DFT results

With HSE06 hybrid DFT, we obtain for PbSnCl4 (P21/c) a theoretical Eg^dir of 3.41 eV, a theoretical Eg^SOC of 2.63 eV and a theoretical minimum direct band gap with spin-orbit coupling of 2.63 eV.
Calculations on trigonal K3Mg2HgF9 (No. 164) with HSE06 hybrid DFT yield a theoretical Eg^dir of 5.62 eV, a theoretical Eg^SOC of 5.43 eV and a theoretical minimum direct band gap with spin-orbit coupling of 5.49 eV.
With r2SCAN+rVV10, we obtain for orthorhombic Zn3SnSe5 (No. 20) a theoretical Eg^dir of 1.30 eV.
With HSE06 hybrid DFT, we obtain for orthorhombic Ba2ZnAs2 (No. 36) a theoretical Eg^dir of 0.85 eV and a theoretical Eg^SOC of 0.67 eV.
With HSE06 hybrid DFT, we obtain for scandium orthoaluminate perovskite (No. 62) a theoretical Eg^dir of 4.66 eV.
With GGA-PBEsol, we obtain for spinel zinc gallium oxide a theoretical Eg^dir of 2.69 eV.
Calculations on cubic NaBi2Sb3O11 (No. 201) with HSE06 hybrid DFT yield a theoretical Eg^dir of 4.29 eV, a theoretical Eg^SOC of 4.14 eV and a theoretical minimum direct band gap with spin-orbit coupling of 4.14 eV.
With PBE0, we obtain for monoclinic ordered Ba0.5Ca0.5H2 (No. 11) a theoretical Eg^dir of 4.70 eV, a crystal density of 3.32 g/cm^3 and an energy relative to competing phases of 43 meV/atom.
Calculations on cubic MgCoMo4O8 (No. 216) with r2SCAN meta-GGA yield a theoretical Eg^dir of 1.35 eV and a theoretical Eg^SOC of 1.11 eV.
Calculations on monoclinic CaCuTeO5 (No. 15) with HSE06 hybrid DFT yield a theoretical Eg^dir of 3.52 eV and a theoretical Eg^SOC of 3.47 eV.
Calculations on tetragonal NiPd3Se4 (No. 84) with HSE06 hybrid DFT yield a theoretical Eg^dir of 0.79 eV, a theoretical Eg^SOC of 0.42 eV and a theoretical minimum direct band gap with spin-orbit coupling of 0.73 eV.
Calculations on monoclinic K2USe3 (No. 12) with HSE06 hybrid DFT yield a theoretical Eg^dir of 2.18 eV.
Calculations on angelellite (Fe4O3(AsO4)2) (No. 2) with HSE06 hybrid DFT yield a theoretical Eg^dir of 3.42 eV.
Calculations on orthorhombic NaLa2GaS5 (No. 36) with HSE06 hybrid DFT yield a theoretical Eg^dir of 2.28 eV and a theoretical Eg^SOC of 2.15 eV.
Calculations on monoclinic ScSn2SbS6 (No. 14) with HSE06+D3 yield a theoretical Eg^dir of 1.63 eV and a crystal density of 4.45 g/cm^3.
With r2SCAN meta-GGA, we obtain for monoclinic antimony trisulfate (No. 14) a theoretical Eg^dir of 5.01 eV and a theoretical Eg^SOC of 4.84 eV.
Calculations on monoclinic C4H10N4O2 (No. 15) with r2SCAN+rVV10 yield a theoretical Eg^dir of 3.21 eV.
Calculations on orthorhombic CsVO2(SO4) (No. 57) with HSE06 hybrid DFT yield a theoretical Eg^dir of 3.34 eV and a theoretical Eg^SOC of 3.34 eV.
Calculations on orthorhombic RbNa2Ge2Br7 (No. 44) with HSE06 hybrid DFT yield a theoretical Eg^dir of 1.89 eV and a theoretical Eg^SOC of 1.86 eV.
Calculations on tetragonal potassium tetraperoxovanadate(V) (No. 121) with HSE06 hybrid DFT yield a theoretical Eg^dir of 3.24 eV and a theoretical Eg^SOC of 3.06 eV.
Calculations on orthorhombic TlMoO2(PO4) (No. 70) with HSE06 hybrid DFT yield a theoretical Eg^dir of 3.91 eV and a theoretical Eg^SOC of 3.82 eV.
With GW (G0W0 from r2SCAN), we obtain for BaSc2(P2O7)2 (P-1) a theoretical Eg^dir of 8.78 eV, a Z_VBM of 0.80, a quasiparticle weight at the conduction band minimum of 0.87, a theoretical Eg^SOC of 8.74 eV and a theoretical minimum direct band gap with spin-orbit coupling of 8.78 eV.
Calculations on monoclinic ScNb3O9 (No. 15) with PBE0 yield a theoretical Eg^dir of 6.01 eV, a crystal density of 3.17 g/cm^3 and an energy relative to competing phases of 100 meV/atom.
With r2SCAN meta-GGA, we obtain for Y2ScN3 (Pnma) a theoretical Eg^dir of 0.80 eV.